First-principles data

## AgTeO3 (space group P21/c)
r2SCAN results
⟨q_Bader⟩(Ag): 0.71 e
⟨q_Bader⟩(Te): 2.88 e
⟨q_Bader⟩(O): -1.20 e

## ordered Rb0.5K0.5TlI2 (space group P2/m)
r2SCAN+rVV10 results
⟨q_Bader⟩(Rb): 0.81 e
⟨q_Bader⟩(K): 0.83 e
⟨q_Bader⟩(Tl): 0.60 e
⟨q_Bader⟩(I): -0.71 e

## V3C2P (space group P63/mmc)
r2SCAN results
⟨q_Bader⟩(V): 1.46 e
⟨q_Bader⟩(C): -1.67 e
⟨q_Bader⟩(P): -1.04 e

## Mo2P4O15 (space group P21/c)
r2SCAN+U results
⟨q_Bader⟩(Mo): 2.73 e
⟨q_Bader⟩(P): 3.92 e
⟨q_Bader⟩(O): -1.41 e

## Zr2NiZn (space group P4/mmm)
r2SCAN results
⟨q_Bader⟩(Zr): 1.23 e
⟨q_Bader⟩(Ni): -1.37 e
⟨q_Bader⟩(Zn): -1.08 e

## La4AsPS2 (space group P2/m)
r2SCAN+rVV10 results
⟨q_Bader⟩(La): 1.64 e
⟨q_Bader⟩(As): -1.75 e
⟨q_Bader⟩(P): -1.83 e
⟨q_Bader⟩(S): -1.49 e

## MgFe4(PO4)4 (space group P1)
r2SCAN+U results
⟨q_Bader⟩(Mg): 1.77 e
⟨q_Bader⟩(Fe): 1.74 e
⟨q_Bader⟩(P): 3.88 e
⟨q_Bader⟩(O): -1.52 e

## CaCoSi2 (space group Cmcm)
r2SCAN results
⟨q_Bader⟩(Ca): 1.35 e
⟨q_Bader⟩(Co): -1.01 e
⟨q_Bader⟩(Si): -0.17 e